Computed values

NiCu2Sn4 (space group R-3m), -1.5% (0001) biaxial strain / PBEsol / density of states within about 0.2 eV of the Fermi level 0.389 states/eV per atom / energy relative to the unstrained cell 4.276 meV/atom / mean in-plane stress, positive in tension -2.429 GPa
MnCoPt6Pd2Ni2 (space group Pm) / r2SCAN / net magnetic moment 0.87 μB/atom